r2SCAN+rVV10 predicts that K4TlCe3Se8 [R-3m] has a cell volume per atom of 30.5 Å³/atom.
r²SCAN predicts that Na2PtH6 [Fm-3m] has a cell volume per atom of 10.7 Å³/atom.
r2SCAN+rVV10 predicts that the 121Sb Mössbauer spectrum of Y5Ge2Sb2 [Cmce] has an antimony isomer shift referenced to InSb of 1.51 mm/s, a quadrupole coupling eQV_zz at the Sb site of 1.80 mm/s, an electric field gradient (EFG) Vzz at antimony nuclei of -4.11 ×10²¹ V/m² and an EFG asymmetry (Sb) of 0.64.
r²SCAN gives CrBe2 [P63/mmc] a ΔE_hull of 12 meV per atom, a crystal binding energy relative to isolated atoms of 3.96 eV atom⁻¹ and a density of 4.09 g/cc. As measured, it has a density of 4.245 g/cm³ (X-ray density).